DFT results

formula, space group, system, functional, remark, result, measured
"Imm2 Cu2SnTe3(010) on I4/mmm BaO2(110), fit 3", -, -, r²SCAN+rVV10, this method failed a lab check: work of separation, ideal work of separation 0.369 J m⁻², -
Cs2CoTiS4, Fddd, -, r²SCAN+rVV10, -, hole effective mass along a 25 m_e; hole eff. mass (b direction) 28 m_e, -
holmium polonide (HoPo), No. 225, "(110) face, top layer HoPo, then HoPo", r²SCAN+rVV10, -, mean of the two principal surface stresses (tension positive) 1.3 N/m, -
C7H12ClCuN5O6, No. 2, -, r²SCAN+rVV10, -, energy separation between the spin-up and spin-down valence band maxima 0.22 eV; opposite-spin CBM relative to the overall CBM 0.24 eV, -
Np3NaRb2S8, No. 7, -, r²SCAN+rVV10, -, E_hull 83 meV per atom; atomization energy per atom 4.66 eV/atom; D_calc 4.46 g cm⁻³; ΔH_f (incl. SOC) -1.649 eV/atom, -
Ga5PtRh4, No. 123, -, r2SCAN meta-GGA, -, ⟨ε_2^inter⟩ (800–2500 nm) 29, -
ZrTiIr, Imma, "+1% biaxial strain in the (001) plane, other dimensions held", PET-MAD-S 1.6 (machine-learned potential), -, E(ε) − E(0) 3.131 meV per atom; ⟨σ_∥⟩ (tension positive) 2.779 GPa, -
MgP2O6, C2/c, "Sm on Mg's site, site 4e at 0 0.55 0.25, in the growth that favours it most", r²SCAN with HSE06 band edges, further charges may be stable, E_form (E_F at midgap) 1.44 eV, -
Ba2LaNpO6, P21/c, -, r²SCAN+U, -, magnetic moment 0.00 Bohr magnetons per atom, -
Ba2CaMg3F12, R-3m, -, r2SCAN meta-GGA, -, mean Bader charge on barium atoms 1.74 e; mean Bader charge on calcium atoms 1.73 e; mean Bader charge on magnesium atoms 1.79 e; mean Bader charge on fluorine atoms -0.88 e, -
AlAg2F5, No. 71, electron carriers, r²SCAN + spin-orbit coupling, -, thermopower at room temperature for a doping level of 1e+18 cm⁻³ -424 μV/K; thermopower at room temperature for a doping level of 1e+19 cm⁻³ -231 μV/K; thermopower at room temperature for a doping level of 1e+20 cm⁻³ -79 μV/K, -
wurtzite magnesia, -, -, r2SCAN meta-GGA, -, formation energy from the elements -2.86 eV/atom, "MgO (periclase, Fm-3m): formation enthalpy -601.49 kJ/mol (298 K, calorimetry)"